Crystal, Space group, Theory, Remark, Result
BiZnBa2As, P21/m, r²SCAN with spin–orbit coupling, "The undoped crystal's own electrons and holes change the coefficient by 10 μV/K or more up to 10¹⁸ per cm³ at 600 K and up to 10¹⁹ at 900 K, and the second set's often at heavier doping and lower temperature too. Those values hang on the gap, and on giving electrons and holes the same relaxation time. r2SCAN usually makes a gap too narrow. HSE06 gives these bands a gap of 0.57 eV", intrinsic σ/τ along the most conductive axis at room temperature 0.0032 ×10¹⁸ per Ω m s; intrinsic σ/τ along the most conductive axis at 600 K 0.38 ×10¹⁸ per Ω m s; intrinsic σ/τ along the most conductive axis at 900 K 2.3 ×10¹⁸ per Ω m s; undoped electrical conductivity over relaxation time along the second principal axis at room temperature 0.00071 ×10¹⁸ per Ω m s; undoped electrical conductivity over relaxation time along the second principal axis at 600 K 0.084 ×10¹⁸ per Ω m s; undoped electrical conductivity over relaxation time along the second principal axis at 900 K 0.50 ×10¹⁸ per Ω m s
monoclinic BiBaO3, C2/m, HSE06 with spin–orbit coupling, -, "intrinsic σ/τ along the most conductive axis at 600 K 0.050 ×10¹⁸ per Ω m s; intrinsic σ/τ along the most conductive axis at 900 K 0.56 ×10¹⁸ per Ω m s; undoped electrical conductivity over relaxation time along the second principal axis at 600 K 0.035 ×10¹⁸ per Ω m s; undoped electrical conductivity over relaxation time along the second principal axis at 900 K 0.42 ×10¹⁸ per Ω m s; σ3/τ (undoped, 600 K) 0.029 ×10¹⁸ per Ω m s; σ3/τ (undoped, 900 K) 0.36 ×10¹⁸ per Ω m s"
HfS2, R-3m, HSE06 with spin–orbit coupling, -, intrinsic electrical conductivity in the a direction divided by the relaxation time at 900 K 0.00030 ×10¹⁸ per Ω m s; relaxation-time-normalized electrical conductivity of the undoped crystal parallel to the c axis at 900 K 0.00020 ×10¹⁸ per Ω m s
Sc4GeTe4, C2/m, HSE06 with spin–orbit coupling, -, intrinsic σ/τ along the most conductive axis at room temperature 30 ×10¹⁸ per Ω m s; intrinsic σ/τ along the most conductive axis at 600 K 32 ×10¹⁸ per Ω m s; intrinsic σ/τ along the most conductive axis at 900 K 34 ×10¹⁸ per Ω m s; undoped electrical conductivity over relaxation time along the second principal axis at room temperature 27 ×10¹⁸ per Ω m s; undoped electrical conductivity over relaxation time along the second principal axis at 600 K 30 ×10¹⁸ per Ω m s; undoped electrical conductivity over relaxation time along the second principal axis at 900 K 34 ×10¹⁸ per Ω m s
ZnBa2Sb2, Ibam, r²SCAN with spin–orbit coupling, "The undoped crystal's own electrons and holes change the coefficient by 10 μV/K or more up to 10¹⁹ per cm³ at 600 K and up to 10¹⁹ at 900 K, and the second set's often at heavier doping and lower temperature too. Those values hang on the gap, and on giving electrons and holes the same relaxation time. r2SCAN usually makes a gap too narrow. HSE06 gives these bands a gap of 0.58 eV", intrinsic electrical conductivity in the a direction divided by the relaxation time at room temperature 0.00067 ×10¹⁸ per Ω m s; intrinsic electrical conductivity in the a direction divided by the relaxation time at 600 K 0.11 ×10¹⁸ per Ω m s; intrinsic electrical conductivity in the a direction divided by the relaxation time at 900 K 0.73 ×10¹⁸ per Ω m s; undoped conductivity σ along lattice vector b divided by scattering time τ at room temperature 0.0012 ×10¹⁸ per Ω m s; undoped conductivity σ along lattice vector b divided by scattering time τ at 600 K 0.15 ×10¹⁸ per Ω m s; undoped conductivity σ along lattice vector b divided by scattering time τ at 900 K 0.90 ×10¹⁸ per Ω m s
CdAg2SiTe2Se2, Fmm2, HSE06 with spin–orbit coupling, -, intrinsic electrical conductivity in the a direction divided by the relaxation time at 600 K 0.00084 ×10¹⁸ per Ω m s; intrinsic electrical conductivity in the a direction divided by the relaxation time at 900 K 0.031 ×10¹⁸ per Ω m s; undoped conductivity σ along lattice vector b divided by scattering time τ at 600 K 0.00056 ×10¹⁸ per Ω m s; undoped conductivity σ along lattice vector b divided by scattering time τ at 900 K 0.020 ×10¹⁸ per Ω m s; relaxation-time-normalized electrical conductivity of the undoped crystal parallel to the c axis at 600 K 0.00050 ×10¹⁸ per Ω m s; relaxation-time-normalized electrical conductivity of the undoped crystal parallel to the c axis at 900 K 0.018 ×10¹⁸ per Ω m s
Ge3As2P, C2/m, HSE06 with spin–orbit coupling, -, "σ/τ (undoped, 600 K) 0.00062 ×10¹⁸ per Ω m s; σ/τ (undoped, 900 K) 0.028 ×10¹⁸ per Ω m s"
monoclinic Cu2SiS3, -, r²SCAN with spin–orbit coupling, "The undoped crystal's own electrons and holes change the coefficient by 10 μV/K or more up to 10¹⁹ per cm³ at 900 K, and the second set's often at heavier doping and lower temperature too. Those values hang on the gap, and on giving electrons and holes the same relaxation time. r2SCAN usually makes a gap too narrow. HSE06 gives these bands a gap of 1.75 eV", "σ/τ (undoped, 600 K) 0.00062 ×10¹⁸ per Ω m s; σ/τ (undoped, 900 K) 0.028 ×10¹⁸ per Ω m s"
half-Heusler RhThSb, -, r²SCAN with spin–orbit coupling, "The undoped crystal's own electrons and holes change the coefficient by 10 μV/K or more up to 10¹⁹ per cm³ at 900 K, and the second set's often at heavier doping and lower temperature too. Those values hang on the gap, and on giving electrons and holes the same relaxation time. HSE06 gives these bands a gap of 1.15 eV", "σ/τ (undoped, 600 K) 0.0028 ×10¹⁸ per Ω m s; σ/τ (undoped, 900 K) 0.10 ×10¹⁸ per Ω m s"
InAuTe2, I-42m, HSE06 with spin–orbit coupling, -, intrinsic electrical conductivity in the a direction divided by the relaxation time at 900 K 0.00020 ×10¹⁸ per Ω m s; relaxation-time-normalized electrical conductivity of the undoped crystal parallel to the c axis at 900 K 0.00016 ×10¹⁸ per Ω m s
Li6Nb2O7, P-1, r²SCAN with spin–orbit coupling, "The undoped crystal's own electrons and holes change the coefficient by 10 μV/K or more up to 10¹⁹ per cm³ at 600 K and up to 10²⁰ at 900 K, and the second set's often at heavier doping and lower temperature too. Those values hang on the gap, and on giving electrons and holes the same relaxation time. r2SCAN usually makes a gap too narrow. HSE06 gives these bands a gap of 1.28 eV", "σ/τ (undoped, 300 K) 0.00094 ×10¹⁸ per Ω m s; σ/τ (undoped, 600 K) 0.16 ×10¹⁸ per Ω m s; σ/τ (undoped, 900 K) 1.0 ×10¹⁸ per Ω m s"
Bi2YO4Br, P4/mmm, r²SCAN with spin–orbit coupling, -, intrinsic electrical conductivity in the a direction divided by the relaxation time at 900 K 0.00046 ×10¹⁸ per Ω m s; relaxation-time-normalized electrical conductivity of the undoped crystal parallel to the c axis at 900 K 0.00028 ×10¹⁸ per Ω m s
TaScBa2S6, P21/c, r²SCAN with spin–orbit coupling, "The undoped crystal's own electrons and holes change the coefficient by 10 μV/K or more up to 10¹⁹ per cm³ at 900 K, and the second set's often at heavier doping and lower temperature too. Those values, of which some even have their sign reversed, hang on the gap, and on giving electrons and holes the same relaxation time. r2SCAN usually makes a gap too narrow. HSE06 gives these bands a gap of 1.47 eV", "σ/τ (undoped, 600 K) 0.00075 ×10¹⁸ per Ω m s; σ/τ (undoped, 900 K) 0.043 ×10¹⁸ per Ω m s"
BiAlCdTe, R3m, HSE06 with spin–orbit coupling, -, "σ/τ (undoped, 300 K) 0.092 ×10¹⁸ per Ω m s; σ/τ (undoped, 600 K) 0.48 ×10¹⁸ per Ω m s; σ/τ (undoped, 900 K) 1.1 ×10¹⁸ per Ω m s"
La3SbN2, Pmmn, HSE06 with spin–orbit coupling, -, "σ/τ (undoped, 300 K) 0.013 ×10¹⁸ per Ω m s; σ/τ (undoped, 600 K) 0.37 ×10¹⁸ per Ω m s; σ/τ (undoped, 900 K) 1.4 ×10¹⁸ per Ω m s"
Nb4MgO10, P1, r²SCAN with spin–orbit coupling, "The undoped crystal's own electrons and holes change the coefficient by 10 μV/K or more up to 10¹⁹ per cm³ at 600 K and up to 10²⁰ at 900 K, and the second set's often at heavier doping and lower temperature too. Those values, of which some even have their sign reversed, hang on the gap, and on giving electrons and holes the same relaxation time. r2SCAN usually makes a gap too narrow. HSE06 gives these bands a gap of 1.26 eV", intrinsic σ/τ along the most conductive axis at room temperature 0.00020 ×10¹⁸ per Ω m s; intrinsic σ/τ along the most conductive axis at 600 K 0.10 ×10¹⁸ per Ω m s; intrinsic σ/τ along the most conductive axis at 900 K 0.92 ×10¹⁸ per Ω m s; undoped electrical conductivity over relaxation time along the second principal axis at room temperature 0.00016 ×10¹⁸ per Ω m s; undoped electrical conductivity over relaxation time along the second principal axis at 600 K 0.094 ×10¹⁸ per Ω m s; undoped electrical conductivity over relaxation time along the second principal axis at 900 K 0.90 ×10¹⁸ per Ω m s
β-AuSe, C2/m, HSE06 with spin–orbit coupling, -, "σ/τ (undoped, 300 K) 0.16 ×10¹⁸ per Ω m s; σ/τ (undoped, 600 K) 1.8 ×10¹⁸ per Ω m s; σ/τ (undoped, 900 K) 5.3 ×10¹⁸ per Ω m s"
Cu2MgSiTe3S, Cm, r²SCAN with spin–orbit coupling, "The undoped crystal's own electrons and holes change the coefficient by 10 μV/K or more up to 10¹⁸ per cm³ at 900 K, and the second set's often at heavier doping and lower temperature too. Those values hang on the gap, and on giving electrons and holes the same relaxation time. r2SCAN usually makes a gap too narrow. HSE06 gives these bands a gap of 1.62 eV", "intrinsic σ/τ along the most conductive axis at 600 K 0.00011 ×10¹⁸ per Ω m s; intrinsic σ/τ along the most conductive axis at 900 K 0.0093 ×10¹⁸ per Ω m s; undoped electrical conductivity over relaxation time along the second principal axis at 600 K 6.4e-05 ×10¹⁸ per Ω m s; undoped electrical conductivity over relaxation time along the second principal axis at 900 K 0.0050 ×10¹⁸ per Ω m s; σ3/τ (undoped, 600 K) 6.1e-05 ×10¹⁸ per Ω m s; σ3/τ (undoped, 900 K) 0.0048 ×10¹⁸ per Ω m s"
Sb2Se3, R-3c, HSE06 with spin–orbit coupling, -, "σ/τ (undoped, 300 K) 0.0095 ×10¹⁸ per Ω m s; σ/τ (undoped, 600 K) 0.48 ×10¹⁸ per Ω m s; σ/τ (undoped, 900 K) 2.2 ×10¹⁸ per Ω m s"
ZnCu2SiSeS3, Cm, r²SCAN with spin–orbit coupling, -, "intrinsic σ/τ along the most conductive axis at 900 K 0.0013 ×10¹⁸ per Ω m s; undoped electrical conductivity over relaxation time along the second principal axis at 900 K 0.0011 ×10¹⁸ per Ω m s; σ3/τ (undoped, 900 K) 0.00087 ×10¹⁸ per Ω m s"
Au2PdF6, P-1, HSE06 with spin–orbit coupling, -, "intrinsic σ/τ along the most conductive axis at 900 K 0.00025 ×10¹⁸ per Ω m s; undoped electrical conductivity over relaxation time along the second principal axis at 900 K 8.5e-05 ×10¹⁸ per Ω m s; σ3/τ (undoped, 900 K) 2.4e-05 ×10¹⁸ per Ω m s"
LaP2, Cc, r²SCAN with spin–orbit coupling, "The undoped crystal's own electrons and holes change the coefficient by 10 μV/K or more up to 10¹⁸ per cm³ at 600 K and up to 10¹⁹ at 900 K, and the second set's often at heavier doping and lower temperature too. Those values, of which some even have their sign reversed, hang on the gap, and on giving electrons and holes the same relaxation time. r2SCAN usually makes a gap too narrow. HSE06 gives these bands a gap of 1.02 eV", "intrinsic σ/τ along the most conductive axis at 600 K 0.0038 ×10¹⁸ per Ω m s; intrinsic σ/τ along the most conductive axis at 900 K 0.077 ×10¹⁸ per Ω m s; undoped electrical conductivity over relaxation time along the second principal axis at 600 K 0.0033 ×10¹⁸ per Ω m s; undoped electrical conductivity over relaxation time along the second principal axis at 900 K 0.069 ×10¹⁸ per Ω m s; σ3/τ (undoped, 600 K) 0.0021 ×10¹⁸ per Ω m s; σ3/τ (undoped, 900 K) 0.043 ×10¹⁸ per Ω m s"
Al2CTe, I-42d, HSE06 with spin–orbit coupling, -, "σ/τ (undoped, 900 K) 0.0028 ×10¹⁸ per Ω m s"
Sn2SeS3, Cm, r²SCAN with spin–orbit coupling, "The undoped crystal's own electrons and holes change the coefficient by 10 μV/K or more up to 10¹⁸ per cm³ at 900 K, and the second set's often at heavier doping and lower temperature too. Those values hang on the gap, and on giving electrons and holes the same relaxation time. r2SCAN usually makes a gap too narrow. HSE06 gives these bands a gap of 1.79 eV", "σ/τ (undoped, 900 K) 0.0048 ×10¹⁸ per Ω m s"